First-principles data

When PrCuO3 (R-3c) is calculated with SOGGA, the DOS within ~0.2 eV of E_F is 1.596 states/eV per atom, the spin polarisation in the vicinity of the Fermi level is 75.36 % and the largest local spin magnetic moment μ_spin is 1.495 μ_B. We ran GGA-PBEsol on orthorhombic CsKAu₂F₈ (Imm2) and found that its mean atomic volume is 17.9 Å³/atom. We ran r²SCAN on tetragonal V₄CrPt₅ (P4/mmm) and found that its V 3d PDOS at E_F (states/eV/V atom) is 0.94, its Cr 3d PDOS at E_F (states/eV/Cr atom) is 0.68 and its Pt 5d PDOS at E_F (states/eV/Pt atom) is 0.23. We ran r²SCAN on monoclinic KBa₂P₅O₁₅ (Pc) (remark: signs depend on the cell's orientation) and found that its electro-optic coefficient r21 is 0.38 pm/V, its electro-optic coefficient r62 is 0.35 pm/V, its electro-optic coefficient r31 is 0.25 pm/V and its electro-optic coefficient r51 is -0.21 pm/V. When orthorhombic MnAuInTe₃ (Pnma) is calculated with r2SCAN+rVV10, the magnetization is 0.30 T and the spin polarisation at the Fermi level is 8 %. We ran r²SCAN on tetragonal La₂Ni₄GeP₃ (P4mm) and found that its shear modulus of elasticity is 66.8 GPa, its modulus of elasticity is 166 GPa, its Poisson ratio is 0.24, its mass per unit volume is 7.08 g cm⁻³, its hydrostatic bulk modulus is 101 GPa and its universal anisotropy index A^U is 1.1. When Pb5CdSe6 (C2/m) is calculated with GGA-PBEsol, the lowest Γ-point phonon frequency excluding acoustic modes (imaginary reported as negative) is 38.45 cm-1. When rhombohedral MgMn₅O₇F (R3m) is calculated with r2SCAN+U, the m*_DOS (electrons) is 6.7 m_e, the conduction band effective density of states N_c at room temperature is 4.4e+20 cm⁻³, the splitting between the lowest CB and the next like-spin CB is 0.23 eV, the density of states effective mass of holes is 28 m_e, the VB effective density of states at room temperature is 3.7e+21 cm⁻³ and the valence-band separation E_v1 − E_v2 within the VBM spin channel is 0.00 eV. We ran r²SCAN on orthorhombic Ca₂Pd₄Sn₃ (Cmce) and found that its ρλ along the worst axis is 21.2 ×10⁻¹⁶ Ω m². When ZrTi2Co2 (Cmc21) is calculated with r²SCAN, the Zr-site V_zz is 4.78 ×10²¹ V/m², the η_Q(Zr) is 0.43, the magnitude of the Zr quadrupole coupling constant is 20.3 MHz and the highest Zr NQR frequency is 5.90 MHz. We ran r2SCAN+rVV10 on P4/nmm LaOBr(001) on Fm-3m CaS(100), fit 2 and found that its work of separation is 0.224 J/m^2, its d_min (film–substrate) is 3.34 angstrom and its interfacial dipole is 0.0481 eV. When monoclinic Ba₃Al₂P₄ (C2/c) is calculated with r2SCAN+rVV10, the formation energy from the elements is -1.18 eV per atom. We ran r2SCAN+rVV10 on triclinic C₈H₃₂N₄O₁₆P₄ (P1̄) and found that its shortest H–O bond length is 0.98 angstrom, its shortest H–N bond length is 1.04 angstrom, its shortest C–H bond length is 1.09 angstrom and its shortest P–O bond length is 1.48 angstrom. When electron transport in triclinic LiH₂C₅O₄ (P1̄) is calculated with HSE06 with spin–orbit coupling (remark: The electrons are so heavy that they may hop rather than move in bands, which the calculation assumes), the Seebeck coefficient (1e+18 cm⁻³ doping, 900 K) is -762 μV/K, the Seebeck coefficient (1e+19 cm⁻³ doping, 900 K) is -563 μV/K, the Seebeck coefficient (1e+20 cm⁻³ doping, 900 K) is -364 μV/K and the Seebeck coefficient (1e+21 cm⁻³ doping, 900 K) is -156 μV/K. We ran r²SCAN on orthorhombic Ti₄ZnSn (Pmmn) and found that its mean Bader basin volume V_Bader of Ti is 14.1 Å^3, its mean Bader basin volume V_Bader of Zn is 20.1 Å^3 and its mean Bader basin volume V_Bader of Sn is 27.3 Å^3. When orthorhombic Ta₂CoAs (Amm2) is calculated with r²SCAN, the density of states at the Fermi level is 0.52 per eV per atom. We ran r²SCAN on Sn (Fm-3m) and found that its Sn 5s PDOS at E_F (states/eV/Sn atom) is 0.084 and its Sn 5p PDOS at E_F (states/eV/Sn atom) is 0.41. We ran r2SCAN+rVV10 with HSE06 band edges on a samarium-on-mercury substitution (Sm_Hg) in rhombohedral HgCdTeSe (R3m) (remark: 4f levels left out) and found that its (+1/0) donor level above the valence band is 0.40 eV and its (+1/0) donor level below the conduction band is 0.00 eV. We ran r²SCAN on tetragonal YTi₂Ni₉ (P4/mmm) and found that its absorption cross section per unit volume of a small sphere in water from 400 to 700 nm is 8.3 μm²/μm³ and its absorption cross section per unit volume of a small sphere in water from 700 to 1350 nm is 2.0 μm²/μm³. When tetragonal AgBiOSe (P4/nmm) is calculated with HSE, the formation energy from the elements is -0.66 eV per atom. When rhombohedral Sc₂Zr₃ (R3̄m) is calculated with r²SCAN, the mean atomic volume is 23.8 Å³/atom. When Ga5P4Sb (Cm) is calculated with HSE, the electron band mass is 0.27 m_e. We ran MACE-MPA-0 (machine-learned potential) on hexagonal YRu (P6₃/mmc) and found that its lowest Γ-point phonon frequency excluding acoustic modes (imaginary reported as negative) is 70.85 cm-1. We ran r2SCAN+U on monoclinic TiVO₄ (C2/m) and found that its energy above the convex hull is 5 meV atom⁻¹ and its mass per unit volume is 3.84 g cm⁻³. We ran r²SCAN on monoclinic MgAuZn₃ (P2₁/m) and found that its Au 5d PDOS at E_F (states/eV/Au atom) is 0.037 and its Zn 3d PDOS at E_F (states/eV/Zn atom) is 0.007. When LaCuGaAl (R3m) is calculated with r²SCAN, the elastic modulus c11 is 157 GPa, the elastic modulus c12 is 42.2 GPa, the elastic modulus c13 is 39.8 GPa, the elastic modulus c33 is 119 GPa, the elastic modulus c44 is 47.6 GPa and the elastic modulus c14 is 23.4 GPa. When rhombohedral NaScAg₂Cl₆ (R3) (+1.5% biaxial strain in (0001), no Poisson relaxation) is calculated with DD-RSH-CAM, the theoretical minimum vertical band gap is 6.308 eV. We ran HSE06 with spin–orbit coupling on trigonal CdZnTe₂ (P3m1) and found that its undoped electrical conductivity over relaxation time along the a axis at 900 K is 0.00064 ×10¹⁸ per Ω m s and its undoped conductivity σ along lattice vector c divided by scattering time τ at 900 K is 0.00051 ×10¹⁸ per Ω m s. We ran HSE12s on monoclinic Mg₅Ga₂ (C2/c) and found that its theoretical band gap is 0.00 eV. When electrons in Sc4Ti3O12 (P1) is calculated with r2SCAN with spin–orbit coupling, the Seebeck coefficient (1e+18 cm⁻³ doping, 300 K) is -672 μV/K, the Seebeck coefficient (1e+19 cm⁻³ doping, 300 K) is -475 μV/K, the Seebeck coefficient (1e+20 cm⁻³ doping, 300 K) is -281 μV/K and the Seebeck coefficient (1e+21 cm⁻³ doping, 300 K) is -110 μV/K. We ran r²SCAN on CeMg2Si2-type BaPd₂As₂(1 0 0) surface (BaPd-terminated, with PdAs₂ beneath) and found that its vacuum work function is 2.74 eV. We ran r2SCAN+rVV10 on Cu2Ge2Te3 (Cm) and found that its formation energy from the elements is -0.07 eV per atom.